Computed values

Within DFT (r2SCAN), monoclinic Cu2SiS3 (remark: signs depend on the cell's orientation) is found to have a 33 component of the linear electro-optic tensor r of 5.40 pm/V, a 11 component of the linear electro-optic tensor r of 3.95 pm/V, a 31 component of the linear electro-optic tensor r of -2.74 pm/V, a 42 component of the linear electro-optic tensor r of 2.48 pm/V, a 23 component of the linear electro-optic tensor r of 1.99 pm/V and a 51 component of the linear electro-optic tensor r of 1.40 pm/V.
Within DFT (r2SCAN), ordered SrAuAs0.5P0.5 (P-6m2, #187) (remark: metallic, and in good metals electrons carry most of the heat) is found to have a ratio of bulk to shear moduli (K/G) of 1.72, a longitudinal wave speed c_L of 3.89 km s⁻¹, a speed of sound (transverse waves) of 2.23 km s⁻¹, an average elastic wave velocity v_m of 2.48 km s⁻¹, a θ_D of 256 K and a κ_min of 0.56 W/(m K).
Within hybrid DFT (HSE06), KLuP2O7 (P21/c) is found to have a calculated band-gap energy of 6.93 eV.
the RhIn3 (0 0 1) surface (P4_2/mnm, #136) (top layer In, then RhIn) was studied in DFT (r2SCAN), where its work function equals 4.36 eV.
Within HSE06 + spin-orbit coupling, conduction-band electrons in Mg3SeS2 (Cc, #9) is found to have a S at carrier concentration 1e+18 cm⁻³ and T = 300 K of -314 μV/K, a S at carrier concentration 1e+19 cm⁻³ and T = 300 K of -136 μV/K and a S at carrier concentration 1e+20 cm⁻³ and T = 300 K of -37 μV/K.
Within r²SCAN+U, CoFeSb4O12 (Cmmm, #65) is found to have a volume of 11.4 Å^3/atom.
Within r²SCAN+rVV10, RaCeAgSe3 (Cmcm, #63) is found to have a number of electrons in occupied 4d states per Ag atom of 9.8, an occupied Ag 4d band center relative to the valence band maximum of -4.72 eV, a number of electrons in occupied 5d states per Ce atom of 1.8, a number of electrons in occupied 4f states per Ce atom of 1.3, an occupied Ce 4f band center relative to the valence band maximum of -0.22 eV and a number of electrons in occupied 4p states per Se atom of 4.9.
Within DFT (LDA), InS (indium monosulfide) (P-3m1, #164) is found to have a compression modulus of 35 GPa.
A Sb substitutional on Mo in MoO3 (molybdenum trioxide) (Pna2_1, #33) was studied in r²SCAN with HSE06 band edges, where its number of unpaired spins in charge state +2 equals 1, its number of unpaired spins in charge state +1 equals 0.00 and its number of unpaired spins in charge state -1 equals 0.00.
Within DFT (r2SCAN), LaTcO4Cl (C2/m, #12) is found to have a NN Tc–O separation of 1.72 angstrom, a NN La–O separation of 2.44 angstrom and a NN La–Cl separation of 2.86 angstrom.
Within DFT (r2SCAN), Hf5C4As (Immm) is found to have a theoretical density of 12.11 g/cm3, an average nearest-neighbor distance of 2.312 angstrom, a lattice constant a of 3.347 angstrom, a b-axis lattice constant of 4.877 angstrom, a lattice parameter c of 17.06 angstrom and an average distance from the As site to its 6 nearest neighbors of 2.554 angstrom.
YAg3P2S8 (C2/c, #15) was studied in DFT (r2SCAN), where its root-mean-square displacement of phosphorus atoms along a at 298 K equals 0.111 angstrom, its b-axis RMS displacement of P at 298 K equals 0.109 angstrom, its u_rms,∥c(P, 298 K) equals 0.107 angstrom, its root-mean-square displacement of sulfur atoms along a at 298 K equals 0.131 angstrom, its b-axis RMS displacement of S at 298 K equals 0.128 angstrom and its u_rms,∥c(S, 298 K) equals 0.129 angstrom.
Within r²SCAN+rVV10, C17H16ClNO (P2_1, #4) is found to have a volume of 9.6 Å^3/atom.
CaBiS2F (P4/nmm, #129) was studied in r²SCAN+rVV10, where its average net Bader charge per Ca atom equals 1.64 e, its average net Bader charge per Bi atom equals 1.33 e, its average net Bader charge per S atom equals -1.06 e and its average net Bader charge per F atom equals -0.85 e.
A (0 0 1)-oriented surface of wollastonite-2M (calcium metasilicate) (top layer O, then Ca and SiO, from the bulk band edges) was studied in DFT (r2SCAN), where its surface IP equals 6.56 eV.
Zn2SnSb2 (I4cm, #108) was studied in r²SCAN+rVV10, where its imaginary part of the interband dielectric function at 3 eV equals 21 and its imaginary part of the interband dielectric function at 5 eV equals 6.3.